Simulation summary

La2YMg5 [I4/mmm] by r2SCAN -> mean Bader charge on lanthanum atoms 0.63 e, mean Bader charge on yttrium atoms 0.84 e, mean Bader charge on magnesium atoms -0.42 e
amorphous Zr73Hf19Si8 oxide by r²SCAN+rVV10 (remark: a learned potential made the glass; this method failed its lab check; its conductivities tend to be low) -> harmonic (Allen-Feldman) thermal conductivity at 600 K 1.11 W m⁻¹ K⁻¹